First-principles data

AlCuNi₃Ti (Amm2, no. 38) by SOGGA -> unit cell volume 141.0 Å³, number of atoms in the cell 12
Co3Pd5 (P4/mmm) by EAM (force field) -> unit cell volume (8 atoms) 108.5 Å³